crystal & space group & system & method & remark & result \\
\hline
Ca2Ni3O8 & C2/m & - & HSE06 hybrid DFT & - & calculated band gap 2.47 eV \\
AlNiPdZr & No. 186 & - & r2SCAN meta-GGA & - & quadrupole coupling size (Ni) 8.96 MHz; highest NQR line (Ni) 4.48 MHz; field gradient Vzz (Pd) -4.29 ×10²¹ V/m²; field gradient's asymmetry (Pd) 0.00; quadrupole coupling size (Pd) 68.4 MHz; highest NQR line (Pd) 20.5 MHz \\
AlO$_3$V & No. 148 & u: 3.9, j: 0.49, bands: r2scan, kelvin: 600 & r²SCAN+DMFT on the frontier bands at 600 K with U = 3.9 eV and J = 0.49 eV, paramagnetic & - & paramagnet's lasting local moment along one axis by DMFT on the frontier bands 2 μB \\
AlNi$_4$PPd & No. 123 & - & r2SCAN meta-GGA & - & shear modulus 97.0 GPa; Young's modulus 251 GPa; Poisson ratio 0.29; density 7.97 g/cm³; hydrostatic bulk modulus 201 GPa; universal anisotropy index 0.20 \\
AlB$_4$W & No. 191 & - & MACE-MPA-0 (machine-learned potential) & without LO-TO splitting & top optical phonon 872 cm⁻¹ \\
Mg6ZrO8 & Fm-3m & interstitial O & r²SCAN with HSE06 band edges & further charges may be stable; The perfect crystal gains by a distortion that a defect or a carrier set off in another calculation, so it is probably unstable at 0 K, and these numbers are for the undistorted form & transition level above valence band (0/-1) 1.98 eV; transition level below conduction band (0/-1) 4.23 eV; transition level above valence band (-1/-2) 3.75 eV; transition level below conduction band (-1/-2) 2.47 eV \\
ordered BeS$_{0.5}$Se$_{0.5}$ & No. 122 & at 8 GPa & GGA-PBEsol & - & lowest optical phonon at the zone centre (negative if imaginary) 154.8 cm⁻¹; mean electronic relative permittivity 5.948; long-wavelength refractive index (mean over directions) 2.439; birefringence (extraordinary less ordinary index) 0.001 \\
AgBiP$_2$S$_6$ & No. 2 & - & HSE06 with spin–orbit coupling & - & undoped conductivity over relaxation time (900 K) 0.00039 ×10¹⁸ per Ω m s \\
Y2Se & Cmcm & - & r²SCAN+rVV10 & - & mean Bader charge (Y) 0.79 e; mean Bader charge (Se) -1.57 e \\
berthierite (FeS$_4$Sb$_2$) & - & - & r2SCAN meta-GGA & - & electron density of states mass 2.2 m_e; effective density of conduction states at 300 K 8.4e+19 per cm³; distance to the next conduction band of its spin 0.00 eV; hole mass 21 m_e; hole density of states mass 14 m_e; effective density of valence states at 300 K 1.4e+21 per cm³ \\
AlMn$_3$V$_4$ & No. 160 & - & r2SCAN meta-GGA & - & bulk modulus 102 GPa \\
scheelite-type CsO$_4$Ru & - & - & r2SCAN meta-GGA & - & mean spins with what they induce (Ru) 1 μB \\
F$_6$IrYb & No. 225 & - & r2SCAN meta-GGA & - & sizes of spin moments (with spin-orbit coupling, Yb) 0.68 μB; net spin moment (with spin-orbit coupling) 0.79 μB per formula unit \\
V2AlC & R3m & - & r2SCAN meta-GGA & - & elastic constant (C11) 357 GPa; elastic constant (C12) 87.1 GPa; elastic constant (C13) 109 GPa; elastic constant (C33) 346 GPa; elastic constant (C44) 151 GPa; elastic constant (C14) -19.3 GPa \\
Nb6Cr & C2/m & +3% biaxial strain in the (010) plane & r2SCAN meta-GGA & - & volume 17.5 Å³ per atom \\
Cu$_2$I$_6$Np & No. 12 & - & r²SCAN+U+rVV10 & - & site moments (Cu) -0.08 μB; site moments (Np) 3.49 μB \\